Computed values

We ran r²SCAN on RuSn in Pm-3m (remark: doubtful: differences from other cells or methods may come from unequal k-meshes, smearings or other settings) and found that its α_V/3 (300 K) is 10.13 ×10⁻⁶ K⁻¹ and its macroscopic Grüneisen parameter at 300 K is 2.408.
We ran PBEsol on MgBa3O in Pm-3m, No. 221 (remark: doubtful) and found that its α_V/3 (300 K) is 24.65 ×10⁻⁶ K⁻¹.